Calculated properties

compound	symmetry	functional	result
tetragonal ZnNiTi4	P4/mmm, No. 123	r2SCAN	principal component of the electric field gradient at the nickel site -3.26 ×10²¹ V/m²; ηQ(Ni) 0.00; Ni NQCC (absolute value) 12.8 MHz; position of the highest-frequency peak in the nickel NQR spectrum 6.38 MHz; principal component of the electric field gradient at the zinc site -1.67 ×10²¹ V/m²; ηQ(Zn) 0.00
tetragonal Au2Pd5Cr	I4/mmm, No. 139	r2SCAN	principal component of the electric field gradient at the chromium site 1.27 ×10²¹ V/m²; ηQ(Cr) 0.00; Cr NQCC (absolute value) 4.62 MHz; position of the highest-frequency peak in the chromium NQR spectrum 2.31 MHz
KRu4O8	I4/m	r2SCAN	principal component of the electric field gradient at the potassium site 1.98 ×10²¹ V/m²; ηQ(K) 0.00; K NQCC (absolute value) 2.89 MHz; position of the highest-frequency peak in the potassium NQR spectrum 1.44 MHz; principal component of the electric field gradient at the ruthenium site 9.41 ×10²¹ V/m²; ηQ(Ru) 0.64
hexagonal Ga2Pd3Sr	P6/mmm, No. 191	r2SCAN	principal component of the electric field gradient at the strontium site 3.80 ×10²¹ V/m²; ηQ(Sr) 0.00; Sr NQCC (absolute value) 28.1 MHz; position of the highest-frequency peak in the strontium NQR spectrum 4.68 MHz; principal component of the electric field gradient at the palladium site -5.65 ×10²¹ V/m²; ηQ(Pd) 0.55
rhombohedral InZn2SbO6	R3, No. 146	r2SCAN	principal component of the electric field gradient at the indium site 2.35 ×10²¹ V/m²; ηQ(In) 0.00; In NQCC (absolute value) 43.8 MHz; position of the highest-frequency peak in the indium NQR spectrum 7.30 MHz; principal component of the electric field gradient at the antimony site 0.56 ×10²¹ V/m²; ηQ(Sb) 0.00
orthorhombic C8H4IMnO3	P2_12_12_1, No. 19	r2SCAN+rVV10	principal component of the electric field gradient at the manganese site 7.59 ×10²¹ V/m²; ηQ(Mn) 0.02; Mn NQCC (absolute value) 60.6 MHz; position of the highest-frequency peak in the manganese NQR spectrum 18.2 MHz; principal component of the electric field gradient at the iodine site 120 ×10²¹ V/m²; ηQ(I) 0.04
tetragonal GaAu2MgBa	I-4m2, No. 119	r2SCAN	principal component of the electric field gradient at the barium site 4.27 ×10²¹ V/m²; ηQ(Ba) 0.00; Ba NQCC (absolute value) 24.4 MHz; position of the highest-frequency peak in the barium NQR spectrum 12.2 MHz; principal component of the electric field gradient at the magnesium site 0.36 ×10²¹ V/m²; ηQ(Mg) 0.00
orthorhombic InBaRb2As2	Pmc2_1, No. 26	r2SCAN+rVV10	principal component of the electric field gradient at the barium site 15.0 ×10²¹ V/m²; ηQ(Ba) 0.20; Ba NQCC (absolute value) 85.8 MHz; position of the highest-frequency peak in the barium NQR spectrum 43.2 MHz; principal component of the electric field gradient at the indium site -4.84 ×10²¹ V/m²; ηQ(In) 0.85
CsNa2NpI8	P2/m	r2SCAN+U	principal component of the electric field gradient at the cesium site 4.54 ×10²¹ V/m²; ηQ(Cs) 0.89; Cs NQCC (absolute value) 0.377 MHz; position of the highest-frequency peak in the cesium NQR spectrum 0.074 MHz; principal component of the electric field gradient at the sodium site 0.35 ×10²¹ V/m²; ηQ(Na) 0.17
trigonal Al3Fe8Nb	P3m1, No. 156	r2SCAN	principal component of the electric field gradient at the niobium site -1.10 ×10²¹ V/m²; ηQ(Nb) 0.00; Nb NQCC (absolute value) 8.54 MHz; position of the highest-frequency peak in the niobium NQR spectrum 1.42 MHz
orthorhombic uranyl hydroxide (UO2(OH)2)	Pbca, No. 61	r2SCAN+rVV10	principal component of the electric field gradient at the uranium site 96.4 ×10²¹ V/m²; ηQ(U) 0.19; principal component of the electric field gradient at the hydrogen site 3.43 ×10²¹ V/m²; ηQ(H) 0.06; H NQCC (absolute value) 0.237 MHz; position of the highest-frequency peak in the hydrogen NQR spectrum 0.181 MHz
trigonal NiKAsCl6	P312, No. 149	r2SCAN+U+rVV10	principal component of the electric field gradient at the potassium site -1.19 ×10²¹ V/m²; ηQ(K) 0.00; K NQCC (absolute value) 1.74 MHz; position of the highest-frequency peak in the potassium NQR spectrum 0.868 MHz; principal component of the electric field gradient at the nickel site 0.31 ×10²¹ V/m²; ηQ(Ni) 0.00